Formula, Symmetry, Functional, Unit cell volume (Z = 2) [Å³]
FeNi2, I4/mmm, rev-vdW-DF2, 65.22